First-principles data

With r2SCAN+rVV10, we obtain for orthorhombic C5H4INO (space group Pna2_1) an E_hull of 312 meV atom⁻¹, a cohesive energy Ec of 4.86 eV atom⁻¹, a crystallographic density Dx of 2.39 g/cm³ and a ΔEf with SOC of -0.109 eV atom⁻¹.

With GGA-PBEsol, we obtain for orthorhombic MnRu (space group Imma) an average volume per atom of 12.6 Å^3/atom.

With HSE, we obtain for rhombohedral Al3GaTe5 (space group R32) a theoretical min. direct gap of 1.69 eV and a theoretical band gap with SOC of 1.58 eV.

Calculations on nitrogen replacing germanium (NGe) in orthorhombic Ca2Ge with r2SCAN with HSE06 band edges yield a no. of unpaired e⁻ (charge +1) of 0.00 and a no. of unpaired e⁻ (charge 0) of 1.

With r²SCAN, we obtain for an excess electron self-trapped as a small polaron in tetragonal Al2MgN4Si (space group I-42m) (remark: no self-trapped carrier was found) a self-trapping energy EST of 0.00 eV.

With r²SCAN, we obtain for tetragonal Mg4MoPt15 (space group P4/mmm) a Mo-site field-gradient asymmetry parameter of 0.00.

With r²SCAN, we obtain for tetragonal Fe7Ni5 (space group P4/mmm) a maximum local magnetic moment of 2.95 μ_B, a spontaneous magnetization of 1.99 T, an abs((N_↑ − N_↓)/(N_↑ + N_↓)) at EF of 58 % and an energy by which FM order is favored over the best competing order of 21 meV per magnetic atom.

With HSE06 + spin-orbit coupling, we obtain for the Cd0.5625Zn0.4375Se/Cd0.375Mg0.625S0.125Se0.875 heterojunction, strained to Zn0.5Cd0.5Se (001) a conduction band offset Ec(Cd0.375Mg0.625S0.125Se0.875) − Ec(Zn0.4375Cd0.5625Se) of 0.453 eV, a valence band offset Ev(Zn0.4375Cd0.5625Se) − Ev(Cd0.375Mg0.625S0.125Se0.875) of 0.485 eV, a theoretical bandgap of Cd0.5625Zn0.4375Se of 1.68 eV and a theoretical bandgap of Cd0.375Mg0.625S0.125Se0.875 of 2.62 eV.

Calculations on monoclinic O6RuY2 (space group P2_1/c) with r²SCAN yield an E_hull of 85 meV atom⁻¹, a cohesive energy Ec of 6.06 eV atom⁻¹ and a crystallographic density Dx of 5.41 g/cm³.

With r²SCAN, we obtain for rhombohedral LaS8Ti4 (space group R-3m) an average volume per atom of 21.7 Å^3/atom.

Calculations on orthorhombic FeLa2MnSi4 (space group Amm2) with r²SCAN yield a net magnetic moment μ of 0.00 μB/atom.

Calculations on Zr3Rh2Ga4 (space group P-6) with r²SCAN yield a spectral reflectance R(λ) at 450 nm of 49 %, a spectral reflectance R(λ) at 550 nm of 55 %, a spectral reflectance R(λ) at 633 nm of 57 % and a spectral reflectance R(λ) at 650 nm of 57 %.

Calculations on the (100) surface of Sc2Zr (space group Cmcm) with r²SCAN yield a vacuum work function of 3.07 eV.

With r²SCAN, we obtain for Y2TaPt3Si4 (space group P-4m2) a DOS at the Fermi level (SOC included) of 0.38 per eV per atom and an atomisation energy per atom including spin-orbit effects of 5.99 eV atom⁻¹.

With r²SCAN, we obtain for orthorhombic FeH8Mg2Na2 (space group Pbam) a heat of formation of -0.32 eV atom⁻¹.

With HSE06 + spin-orbit coupling, we obtain for mobile electrons in orthorhombic F2MoO2 (space group Pmc2_1) a thermoelectric power at 900 K and a carrier density of 1e+18 cm⁻³ of -703 uV/K, a thermoelectric power at 900 K and a carrier density of 1e+19 cm⁻³ of -505 uV/K, a thermoelectric power at 900 K and a carrier density of 1e+20 cm⁻³ of -306 uV/K and a thermoelectric power at 900 K and a carrier density of 1e+21 cm⁻³ of -109 uV/K.